Calculated properties

Crystal, Space group, Method, Result
Ag9Al5Cd, R3, DFT-r2SCAN, cell volume V (hexagonal axes) 828.9 Å³; number of atoms in the cell 45
Nb2CrFe3, "P63/mmc, hexagonal", DFT-r2SCAN, cell volume V 163.9 Å³; number of atoms in the cell 12; volume per atom 13.66 Å³
Ta2IrB2, "P4/mbm, tetragonal", DFT-r2SCAN, cell volume V 119.3 Å³; number of formula units Z 2
Mg3SbN, Pm-3m, DFT-r2SCAN, cell volume V (5 atoms) 81.95 Å³